Simulation summary

formula; space group; method; DOS at E_F [per eV per atom]
Co2ZnGe2; Pmma; r2SCAN; 0.33
CrFe14Ir; Cmmm, No. 65; r2SCAN; 0.49
La2PdCu4Ge3; P-4m2, No. 115; r2SCAN; 0.36
Y3Pd2Pt; P21/m; r2SCAN; 0.60
Sr2Rh5Cu5; Pmmm, No. 47; r2SCAN; 0.59
LaCo2As2; P4/nmm, No. 129; r2SCAN; 0.53
Ti3V3Au2; Pmm2; r2SCAN; 0.72
Sc2Rh6P; Fm-3m, No. 225; r2SCAN; 0.79
Mg16CrAl12; R3m, No. 160; r2SCAN; 0.32
BaRhIn; P2_1/c, No. 14; r2SCAN; 0.50
CoPd2Te6; P-31m, No. 162; r2SCAN+rVV10; 0.34
BiMn2OsO8; Cmmm, No. 65; r2SCAN+U; 0.20
Y2PtZn; P2_1/m, No. 11; r2SCAN; 0.74
CaYZn2; Fm-3m, No. 225; r2SCAN; 0.59
Cr2MnFe; Pmmm, No. 47; r2SCAN; 0.63
LaBiSb; Cmce, No. 64; r2SCAN+rVV10; 0.26
CaYGa; Cmcm; r2SCAN; 0.64
Mn2PtAuSb2; R3m, No. 160; r2SCAN; 0.20
Y2MgCo5B2; P4/mbm, No. 127; r2SCAN; 0.49
CaIr2ZnSi; P4/nmm; r2SCAN; 0.23
Au2CuAl; I-4m2, No. 119; r2SCAN; 0.23
SrPd4As2; Cmmm, No. 65; r2SCAN; 0.40
Zr4Rh3Ge; Pm, No. 6; r2SCAN; 0.55
Sc5Pt6In; Immm, No. 71; r2SCAN; 0.47
Y4GaCBi; Cmcm, No. 63; r2SCAN; 0.12
ThTl3; Pm-3m, No. 221; r2SCAN; 0.65
Ta7Mo; C2/m, No. 12; r2SCAN; 1.01
LuRhSn; P-62m, No. 189; r2SCAN; 0.53
Ba8Ag2As; Cm, No. 8; r2SCAN; 0.69
Nb3Al2N; P4_132, No. 213; r2SCAN; 0.33
LaHfIn6; P4/mmm, No. 123; r2SCAN; 0.39
BaCuZn2; R3m, No. 160; r2SCAN; 0.52